Computed values

TaBSe (R-3m), sheet, 2 layers | rVV10 (remark: doubtful) | energy of cleavage: 0.57 J/m^2
Li3NbO4 (Pmn21), conduction-band electrons | r2SCAN with spin–orbit coupling (remark: The electrons are so heavy that they may hop rather than move in bands, which the calculation assumes) | thermoelectric power at 300 K and a carrier density of 1e+18 cm⁻³: -741 μV K⁻¹ | thermoelectric power at 300 K and a carrier density of 1e+19 cm⁻³: -543 μV K⁻¹ | thermoelectric power at 300 K and a carrier density of 1e+20 cm⁻³: -346 μV K⁻¹ | thermoelectric power at 300 K and a carrier density of 1e+21 cm⁻³: -162 μV K⁻¹
RbPoO2(OH) (P-1) | r2SCAN meta-GGA | electron effective mass at 20° from [101]: 0.54 m_0 | electron effective mass at 6° from [11−1]: 1.2 m_0 | electron effective mass at 14° from [011]: 2.6 m_0
Sr2Nb2O7 (C2/m) | HSE06 hybrid DFT | high-frequency dielectric constant ε∞: 3.08 | refractive index: 1.76 | birefringence Δn: 0.073 | normal-incidence reflectivity from ε∞: 0.075 | electronic polarisability: 19.2 Å³ per formula unit; vs lab value: Sr2Nb2O7 (Cmc21): refractive index = 2.16 (at 589 nm, middle principal value)